Simulation summary

When SnPtLaSi (P2_1/m) is calculated with r2SCAN, the 400–700 nm absorption cross section per volume of a sphere in water in the small-particle limit is 15 μm²/μm³ and the 700–1350 nm absorption cross section per volume of a sphere in water in the small-particle limit is 6.9 μm²/μm³.
We ran r2SCAN + SOC on electrons as charge carriers in NiSi3P4 (I-42m) (remark: The undoped crystal's own electrons and holes change the coefficient by 10 μV/K or more up to 10¹⁹ per cm³ at 600 K and up to 10²⁰ at 900 K, and the second set's often at heavier doping and lower temperature too. Those values hang on the gap, and on giving electrons and holes the same relaxation time. r2SCAN usually makes a gap too narrow. HSE06 gives these bands a gap of 0.90 eV) and found that its peak thermoelectric power factor per relaxation time at 300 K is 14 ×10¹⁰ W/(m K² s), its peak thermoelectric power factor per relaxation time at 600 K is 45 ×10¹⁰ W/(m K² s) and its peak thermoelectric power factor per relaxation time at 900 K is 89 ×10¹⁰ W/(m K² s).
When Sr2ZnSnO5 (Cmc21) is calculated with r2SCAN, the a-axis electron effective mass is 0.29 mₑ, the electron effective mass along b is 0.35 mₑ and the electron effective mass along the c axis is 0.39 mₑ.
We ran r2SCAN on AuAsO4 (C2/c) and found that its main component Vzz of the EFG tensor at As is 1.32 ×10²¹ V/m², its EFG asymmetry parameter η at the As site is 0.62, its As NQCC (absolute value) is 9.90 MHz and its maximum arsenic nuclear quadrupole resonance (NQR) frequency is 5.26 MHz.